First-principles data

r2SCAN+rVV10 run on Br12La7Rh (space group R-3, rhombohedral) finished: total magnetic moment = 1.16 μB per formula unit